Crystal & Symmetry & Case & Method & Remark & Result & lab value \\
\hline
RuVN$_{2}$ & P$\bar{6}$m2, No. 187 & - & MACE-MPA-0 (machine-learned potential) & - & frequency of the lowest Γ-point optical mode (negative values denote imaginary frequencies) 132.7 1/cm & - \\
2H-CuInO2 & P63/mmc & at 2 GPa & DFT (PBEsol) & - & frequency of the lowest Γ-point optical mode (negative values denote imaginary frequencies) 34.25 1/cm; average lattice thermal conductivity at 300 K 26.36 W/(m·K); lattice thermal conductivity perpendicular to the c axis at 300 K 23.54 W/(m·K); lattice thermal conductivity parallel to c (300 K) 32.00 W/(m·K); isotropic average of the lattice thermal conductivity tensor at 300 K in the absence of isotopic disorder 26.89 W/(m·K) & - \\
NiPtCu$_{2}$ & I4/mmm, No. 139 & - & EAM (force field) & - & frequency of the lowest Γ-point optical mode (negative values denote imaginary frequencies) 148.1 1/cm & - \\
hexagonal La$_{2}$O$_{2}$S & - & - & DFT (PBEsol) & - & frequency of the lowest Γ-point optical mode (negative values denote imaginary frequencies) 105.5 1/cm; average lattice thermal conductivity at 300 K 11.41 W/(m·K); lattice thermal conductivity perpendicular to the c axis at 300 K 12.56 W/(m·K); lattice thermal conductivity parallel to c (300 K) 9.122 W/(m·K); isotropic average of the lattice thermal conductivity tensor at 300 K in the absence of isotopic disorder 11.43 W/(m·K) & thermal conductivity 0.05 W/(cm K) (hexagonal, single crystal) \\
HfTaCu2 & P-6m2 & - & PET-OMAD-S (machine-learned potential) & - & frequency of the lowest Γ-point optical mode (negative values denote imaginary frequencies) 47.53 1/cm & - \\
CuTl$_{5}$Se$_{8}$ & P$\bar{4}$2m, No. 111 & - & PET-MAD-S 1.6 (machine-learned potential) & - & frequency of the lowest Γ-point optical mode (negative values denote imaginary frequencies) 32.72 1/cm & - \\
antiperovskite Sc3InB & Pm-3m & - & DFT (PBE) & - & frequency of the lowest Γ-point optical mode (negative values denote imaginary frequencies) 113.5 1/cm & - \\
KZnAs & P6$_{3}$/mmc, No. 194 & - & DFT (PBEsol) & - & frequency of the lowest Γ-point optical mode (negative values denote imaginary frequencies) 45.50 1/cm; average lattice thermal conductivity at 300 K 3.197 W/(m·K); lattice thermal conductivity perpendicular to the c axis at 300 K 4.228 W/(m·K); lattice thermal conductivity parallel to c (300 K) 1.134 W/(m·K); isotropic average of the lattice thermal conductivity tensor at 300 K in the absence of isotopic disorder 3.238 W/(m·K) & - \\
tetragonal WSi2 & I4/mmm & - & MACE-MPA-0 (machine-learned potential) & - & frequency of the lowest Γ-point optical mode (negative values denote imaginary frequencies) 243.3 1/cm & - \\
rhombohedral GeTe & - & -1% equibiaxial strain in (0001) & DFT (PBEsol) & - & frequency of the lowest Γ-point optical mode (negative values denote imaginary frequencies) 89.78 1/cm & - \\
Al$_{2}$PAs & R3m, No. 160 & - & DFT-LDA & - & frequency of the lowest Γ-point optical mode (negative values denote imaginary frequencies) 64.34 1/cm & - \\
NbTi$_{3}$N$_{4}$ & P4/mmm, No. 123 & - & r2SCAN meta-GGA & - & frequency of the lowest Γ-point optical mode (negative values denote imaginary frequencies) 152.8 1/cm & - \\
InAl$_{2}$PAs$_{2}$ & P3m1, No. 156 & - & DFT (PBEsol) & - & frequency of the lowest Γ-point optical mode (negative values denote imaginary frequencies) 47.10 1/cm; average lattice thermal conductivity at 300 K 17.28 W/(m·K); lattice thermal conductivity perpendicular to the c axis at 300 K 20.41 W/(m·K); lattice thermal conductivity parallel to c (300 K) 11.03 W/(m·K); isotropic average of the lattice thermal conductivity tensor at 300 K in the absence of isotopic disorder 17.30 W/(m·K) & - \\
HfSTe & - & sheet, -1.2% biaxial strain in its plane & DFT (PBE) & - & frequency of the lowest Γ-point optical mode (negative values denote imaginary frequencies) 86.79 1/cm & - \\
AuCd & P63/mmc & - & SevenNet-l3i5 (machine-learned potential) & - & frequency of the lowest Γ-point optical mode (negative values denote imaginary frequencies) 65.96 1/cm & - \\
Cs3RbLi2In2Br12 & R3m & - & PET-MAD-S 1.6 (machine-learned potential) & - & frequency of the lowest Γ-point optical mode (negative values denote imaginary frequencies) -25.62 1/cm & - \\
WSiC2 & P-4m2 & - & SevenNet-0 (machine-learned potential) & - & frequency of the lowest Γ-point optical mode (negative values denote imaginary frequencies) 154.1 1/cm & - \\
AgRu3 & Pm-3m & - & r2SCAN meta-GGA & doubtful & frequency of the lowest Γ-point optical mode (negative values denote imaginary frequencies) 85.29 1/cm & - \\
InBN2 & P-4m2 & - & DFT (PBEsol) & - & frequency of the lowest Γ-point optical mode (negative values denote imaginary frequencies) 243.7 1/cm & - \\
Ag2CuTi & P3m1 & - & EAM (force field) & - & frequency of the lowest Γ-point optical mode (negative values denote imaginary frequencies) 54.15 1/cm & - \\
NiO & P4$_{2}$/mmc, No. 131 & uniaxial strain ∥ [100]: -1% & DFT (PBE) & - & frequency of the lowest Γ-point optical mode (negative values denote imaginary frequencies) 208.9 1/cm & - \\
YGaN$_{2}$ & P$\bar{4}$m2, No. 115 & at a pressure of 7.5 GPa & DFT (PBEsol) & - & frequency of the lowest Γ-point optical mode (negative values denote imaginary frequencies) 161.5 1/cm & - \\
layered LiRhO$_{2}$ & - & +1.6% strain along the [11$\bar{2}$0] axis, no transverse cell relaxation & DFT (PBEsol) & - & frequency of the lowest Γ-point optical mode (negative values denote imaginary frequencies) 109.3 1/cm & - \\
Cd$_{2}$HgSe$_{3}$ & I$\bar{4}$m2, No. 119 & - & PET-OMAD-S (machine-learned potential) & - & frequency of the lowest Γ-point optical mode (negative values denote imaginary frequencies) 27.34 1/cm & - \\